Computed values

Ba4PbTi2SnO12 [P4/mmm, tetragonal] by r²SCAN → net magnetization 0.00 μB per atom
TlTiSnCl6 [C2/c, monoclinic] by r2SCAN+U+rVV10 → net magnetization 0.11 μB per atom
BaCuOsO6 [C2, monoclinic] by r²SCAN → net magnetization 0.00 μB per atom
W2MoVTe8 [P3m1, trigonal] by r2SCAN+rVV10 → net magnetization 0.08 μB per atom